orthorhombic ordered In<sub>0.75</sub>Ga<sub>0.25</sub>P<sub>0.75</sub>As<sub>0.25</sub> in Amm2, No. 38, +3% biaxial strain in the (001) plane
functional: SevenNet-0 (machine-learned potential)
lowest optical phonon at the zone centre (negative if imaginary): 57.29 cm⁻¹

TiW7 in R-3m
functional: optB86b-vdW
volume: 15.8 Å³/atom

Rb3Ir2H9 in P63/mmc
functional: r2SCAN
mean electron effective mass: 1.30 m_e

Cu3GaAl2Se6 in C2
functional: r2SCAN
largest longitudinal e: 0.04 C/m²
largest longitudinal d: 0.4 pC/N
largest shear d: 0.9 pC/N
size of hydrostatic d: 0.0 pC/N
largest longitudinal g: 5.1 mV m/N
largest thickness coupling k2: 0.0 %

tetragonal WOCl<sub>4</sub> in I4, No. 79
functional: HSE06+D3
remark: D3 may have made this false
formation energy: -1.25 eV/atom
measured: formation enthalpy -1.159 eV/atom (tetragonal, 298 K)

K5Pu3O12 in P-62m
functional: r2SCAN
remark: metallic, and in good metals electrons carry most of the heat
bulk over shear modulus: 1.90
longitudinal sound speed: 3.93 km/s
transverse sound speed: 2.18 km/s
mean sound speed: 2.43 km/s
Debye temperature: 282 K
minimum lattice thermal conductivity: 0.70 W/(m K)

monoclinic CsHfO₃Rb in C2/c, No. 15
functional: r²SCAN shifted to the HSE06 gap
onset of direct absorption at 1 per μm: 5.38 eV
calculated onset above band gap: 0.53 eV
onset of direct absorption at 10 per μm: 6.38 eV
direct absorption at 589 nm: 0.00 per μm
efficiency of an ideal solar cell 0.5 μm thick by direct absorption: 0.0 %

orthorhombic Li<sub>2</sub>SrPaCl<sub>8</sub> in Cmmm, No. 65
functional: r²SCAN+rVV10
electron mass (along c): 4.2 m_e
electron mass (along a): 30 m_e
electron mass (along b): 36 m_e

monoclinic BaTi<sub>2</sub>(P<sub>2</sub>O<sub>7</sub>)<sub>2</sub> in C2/c, No. 15
functional: r²SCAN+U
energy above hull: 8 meV/atom
density: 3.53 g/cm³

trigonal Ca<sub>2</sub>PtGa<sub>6</sub> in P-3m1, No. 164
functional: r2SCAN
states at the Fermi level: 0.39 per eV per atom

tetragonal YTi<sub>5</sub>Al<sub>4</sub> in P4/mmm, No. 123
functional: HSE06
volume: 17.4 Å³/atom

B2 HfCo in Pm-3m, No. 221
functional: r2SCAN
vibrational free energy (50 K): 28 meV/atom
vibrational free energy (100 K): 24 meV/atom
vibrational free energy (200 K): 4 meV/atom
vibrational free energy (298 K): -27 meV/atom
vibrational free energy (600 K): -165 meV/atom
vibrational free energy (1000 K): -408 meV/atom

monoclinic C<sub>12</sub>H<sub>14</sub>Cl<sub>2</sub>N<sub>2</sub>O<sub>2</sub> in C2/c, No. 15
functional: r²SCAN+rVV10
formation energy: -0.25 eV/atom

hexagonal BaPt<sub>2</sub>Ga in P6<sub>3</sub>/mmc, No. 194
functional: r2SCAN
volume: 23.8 Å³/atom

RbIn(SeO3)2 in Pnma
functional: r2SCAN
energy above hull: 0.0 meV/atom
cohesive energy: 3.90 eV/atom
density: 4.40 g/cm³

tetragonal Pd<sub>3</sub>Sn in I4/mmm, No. 139, neutral Sn<sub>Pd</sub> (site 2 of 2), 32-atom cell, Pd-rich
functional: PBEsol
formation energy: 3.12 eV

tetragonal Fe<sub>2</sub>IrGa in P4/mmm, No. 123
functional: r²SCAN+SOC
spin magnetisation: 1.34 T

Bi2MoO6 in Pca21
functional: DD-RSH-CAM with spin-orbit coupling
calculated excess of the least direct gap over the band gap by DD-RSH-CAM: 0.02 eV

orthorhombic InSnBi in Pnma, No. 62
functional: PBEsol
formation energy: 0.03 eV/atom

Y2PdAl in P4/mmm
functional: r2SCAN
electrons per atom (filled shells, Y 4d): 2.0
band centre from the Fermi level (filled shells, Y 4d): -2.14 eV
electrons per atom (filled shells, Pd 4d): 9.3
band centre from the Fermi level (filled shells, Pd 4d): -3.18 eV
electrons per atom (filled shells, Al 3p): 2.3
band centre from the Fermi level (filled shells, Al 3p): -2.01 eV

monoclinic C<sub>12</sub>H<sub>12</sub>Se<sub>4</sub> in C2/m, No. 12, at 4.5 GPa
functional: rVV10
volume: 9.9 Å³/atom

Mn3TeS8 in R-3m
functional: r²SCAN+rVV10
net magnetic moment: 0.75 μB/atom

Ba3ZrRu2O9 in P63/mmc
functional: r2SCAN
formation energy: -2.57 eV/atom

orthorhombic Ca<sub>2</sub>InSi<sub>2</sub> in Cmmm, No. 65
functional: r2SCAN
mean Bader charge (Ca): 1.35 e
mean Bader charge (In): -0.78 e
mean Bader charge (Si): -0.96 e